Simulation summary

AlFeU (No. 189) was studied in PBEsol, where its total spin moment per formula unit equals 0.59 μB.

Within r2SCAN, Al10Li9O19 (No. 146) is found to have a magnetic moment of 0.00 μB/formula unit.

NiCo2Ti (No. 123) was studied in WC, where its total magnetic moment equals 1.67 μB/formula unit.

Within r2SCAN+rVV10, TlCuSO5H (No. 11) is found to have a total spin moment of 0.00 μB/formula unit.

ZnAg3Ca2 (No. 8) was studied in r2SCAN, where its total spin moment equals 0.00 μB/formula unit.

Cu2CaSr (No. 186) was studied in r2SCAN, where its net moment equals 0.00 μB/formula unit.

Within PBE, Co2V4B (No. 227) (remark: another spin order may be lower) is found to have a magnetic moment per formula unit of 1.69 μB.

Within r2SCAN, defect wurtzite C2HN3 is found to have a total spin moment of 0.00 μB/formula unit.

Fe2LaGe2 (No. 139) was studied in r2SCAN, where its total magnetic moment per formula unit equals 5.43 μB.

TaAgK2O4 (No. 123) was studied in r2SCAN, where its net moment equals 0.00 μB/formula unit.

Within r2SCAN+rVV10, HgCaI3 (No. 162) is found to have a total magnetic moment of 0.00 μB/formula unit.

Within PBEsol, Pt4Fe (No. 87) is found to have a total spin moment of 3.78 μB/formula unit.

Within HSE03, In4Al8Fe9 (No. 1) (remark: another spin order may be lower) is found to have a magnetic moment of 20.33 μB/formula unit.

vanadium monoxide (VO) (No. 194) was studied in r2SCAN+U, where its total spin moment equals 0.00 μB/formula unit.

Tc3W2TaZr4C5 (No. 123) was studied in r2SCAN, where its net moment per formula unit equals 0.00 μB.

Within PBEsol, RhNiCu (I4mm) (remark: another spin order may be lower) is found to have a net magnetic moment of 1.28 μB per formula unit.

Within rev-vdW-DF2, NaAuTe (Cmcm) is found to have a total magnetic moment of 0.00 μB per formula unit.

PtMn2BiO8 (No. 65) was studied in r2SCAN+U, where its magnetic moment equals 7.00 μB per formula unit.

Within HSE06, NiVSrAs2 (No. 119) (remark: other calculations of this phase find no net moment) is found to have a total magnetic moment of 1.09 μB/formula unit.

Within r2SCAN+rVV10, ThPbF6 (No. 26) is found to have a magnetic moment of 0.00 μB per formula unit.

Within HSE06, CoBa4S5 (No. 11) is found to have a magnetic moment of 0.00 μB per formula unit.

FeAs (P4/nmm) was studied in r2SCAN, where its net moment per formula unit equals 0.00 μB.

IrSc2O5 (No. 1) was studied in r2SCAN, where its total spin moment per formula unit equals 0.14 μB.

Within r2SCAN+rVV10, Ga2GeSb (Pm) is found to have a total spin moment of 0.00 μB/formula unit.

LuRh2Mn (No. 225) was studied in PBEsol, where its net moment per formula unit equals 4.38 μB.

Within r2SCAN, OsSeS (No. 198) is found to have a magnetic moment of 0.00 μB/formula unit.

Within PBEsol, Zr3Mn3Ge2Si (P-62m) is found to have a magnetic moment per formula unit of 6.25 μB.

Sc24K13S40 (No. 166) was studied in r2SCAN+rVV10, where its net magnetic moment equals 0.00 μB/formula unit.

AlZn10Rh18B8 (No. 127) was studied in r2SCAN, where its total magnetic moment per formula unit equals 0.00 μB.

Within r2SCAN, Hg2Ba (No. 191) is found to have a net moment of 0.00 μB/formula unit.

BeSrLi2F6 (No. 22) was studied in HSE06, where its total spin moment per formula unit equals 0.00 μB.

Hf5Y2La3N10 (No. 12) was studied in r2SCAN, where its total magnetic moment equals 0.00 μB/formula unit.